formula	space group	theory	result
CsGa3Te8Cl12	R32	r2SCAN+rVV10	volume of the conventional unit cell (hexagonal axes) 2522 Å³; number of formula units Z 3
Zr2Te5	No. 25	r2SCAN+D4	volume of the conventional unit cell (Z = 1) 233.2 Å³; volume per atom 33.32 Å³
alpha-CdSO4	Pmn21	MACE-MPA-0 (a learned potential that was trained on PBE), at its own relaxed structure and not DFT's	volume of the conventional unit cell 154.1 Å³; number of formula units Z 2
Ca2Ge3O8	No. 12	rigid-ion Morse (force field)	volume of the conventional unit cell 307.6 Å³; number of atoms in the cell 26
CsPb2Cl5	I4/mcm	PET-OMat-S (machine-learned potential)	volume of the conventional unit cell 1051 Å³; number of formula units Z 4
trinickel boride	No. 62	optB88-vdW	volume of the conventional unit cell (16 atoms) 151.5 Å³
Ba3ZrTi2O9	No. 99	GGA-PBEsol	volume of the conventional unit cell (15 atoms) 199.4 Å³
LuCuO2	R-3m	MACE-MPA-0 (machine-learned potential)	volume of the conventional unit cell (hexagonal axes, Z = 3) 176.1 Å³; volume per atom 14.67 Å³
RbInMo2O8	P-3	r2SCAN+rVV10	volume of the conventional unit cell 206.4 Å³; number of atoms in the cell 12; volume per atom 17.20 Å³
TaNb2CN2	No. 71	MACE-MPA-0 (machine-learned potential)	volume of the conventional unit cell (12 atoms) 133.4 Å³
HfTiS4	No. 10	vdW-DF	volume of the conventional unit cell 276.1 Å³; number of formula units Z 2
Sr2TiSnO6	No. 25	MACE-MPA-0 (machine-learned potential)	volume of the conventional unit cell 131.3 Å³; number of atoms in the cell 10
Co3Ni3Sn4S4	No. 8	PET-OMat-S (machine-learned potential)	volume of the conventional unit cell (Z = 2) 452.2 Å³
HZO	No. 47	GGA-PBEsol	volume of the conventional unit cell (12 atoms) 150.4 Å³
Sn7Ge	No. 215	GFN1-xTB (tight binding)	volume of the conventional unit cell 261.2 Å³; number of formula units Z 1
Cd4Se2STe	Pm	r²SCAN	volume of the conventional unit cell 235.5 Å³; number of atoms in the cell 8
Y4PtAl3	No. 25	MACE-MPA-0 (machine-learned potential)	volume of the conventional unit cell (8 atoms) 193.7 Å³; volume per atom 24.21 Å³
fluorite-type PtSn2	No. 225	MACE-MPA-0 (machine-learned potential)	volume of the conventional unit cell (Z = 4) 282.3 Å³
Li3MoO3F3	No. 146	r²SCAN	volume of the conventional unit cell (hexagonal axes, Z = 3) 305.1 Å³
CaRhZn2	Cmcm	r2SCAN+SOC	volume of the conventional unit cell 299.9 Å³; number of atoms in the cell 16
Co5O8	No. 216	r²SCAN	volume of the conventional unit cell (Z = 4) 503.4 Å³
CsTlIBr2	No. 123	MACE-MPA-0 (machine-learned potential)	volume of the conventional unit cell (5 atoms) 220.9 Å³; volume per atom 44.17 Å³
alpha-Li2IrO3	C2/m	vdW-DF3-opt2	volume of the conventional unit cell (24 atoms) 217.2 Å³; volume per atom 9.050 Å³
wurtzite BeSe	P63mc	revPBE+D3(BJ)	volume of the conventional unit cell 65.49 Å³; number of atoms in the cell 4